First-principles data

Calculations on FrAg3O2 (space group P-3m1) with r2SCAN+rVV10 shifted to the HSE06 gap yield a refractive index at 589 nm (across c) of 2.33 and a refractive index at 589 nm (along c) of 2.05.
With r2SCAN+rVV10 shifted to the HSE06 gap, we obtain for C4H5O3F3 (space group P-1) a refractive index at 589 nm (at 43° from b) of 1.43, a refractive index at 589 nm (at 13° from a) of 1.51 and a refractive index at 589 nm (at 43° from c) of 1.57.
With r2SCAN shifted to the HSE06 gap, we obtain for Sc3RhS6 (space group R-3) a refractive index at 589 nm (across c) of 3.01 and a refractive index at 589 nm (along c) of 4.26.
Calculations on SnCl4·3H2O (space group P2_1/c) with r2SCAN+rVV10 shifted to the HSE06 gap yield a refractive index at 589 nm (at 21° from c) of 1.69, a refractive index at 589 nm (along b) of 1.71 and a refractive index at 589 nm (at 21° from a) of 1.74.
Calculations on C9H12BrN3O4S (space group P-1) with r2SCAN+rVV10 shifted to the HSE06 gap yield a refractive index at 589 nm (at 59° from a) of 1.58, a refractive index at 589 nm (at 23° from b) of 1.82 and a refractive index at 589 nm (at 30° from c) of 2.10.
With r2SCAN shifted to the HSE06 gap, we obtain for CaCdP2O7 (space group P-1) a refractive index at 589 nm (nearly perpendicular to the ac plane) of 1.69, a refractive index at 589 nm (at 6° from a) of 1.70 and a refractive index at 589 nm (at 7° from c) of 1.70.
With r2SCAN shifted to the HSE06 gap, we obtain for GeB3 (space group Imma) a refractive index at 589 nm (along a) of 3.74, a refractive index at 589 nm (along b) of 3.53 and a refractive index at 589 nm (along c) of 3.12.
Calculations on Na3TbEr2S6 (space group C2/m) with r2SCAN shifted to the HSE06 gap yield a refractive index at 589 nm (perpendicular to the ab plane) of 2.22, a refractive index at 589 nm (along a) of 2.36 and a refractive index at 589 nm (along b) of 2.36.
With r2SCAN shifted to the HSE06 gap+SOC, we obtain for ordered BeTe0.6Se0.4 (space group I-4m2) a refractive index at 589 nm (across c) of 2.65 and a refractive index at 589 nm (along c) of 2.66.
Calculations on C7H2F4N2O (space group P2_1/c) with r2SCAN+rVV10 shifted to the HSE06 gap yield a refractive index at 589 nm (at 20° from c) of 1.59, a refractive index at 589 nm (along b) of 1.67 and a refractive index at 589 nm (at 30° from a) of 1.99.
Calculations on Ca5In2Sb6 (space group Pbam) with r2SCAN+rVV10 shifted to the HSE06 gap yield a refractive index at 589 nm (along a) of 4.26, a refractive index at 589 nm (along b) of 4.32 and a refractive index at 589 nm (along c) of 4.11.
With r2SCAN shifted to the HSE06 gap, we obtain for lanthanum magnesium borate (space group P2_1/c) a refractive index at 589 nm (at 17° from a) of 1.68, a refractive index at 589 nm (along b) of 1.69 and a refractive index at 589 nm (at 59° from c) of 1.71.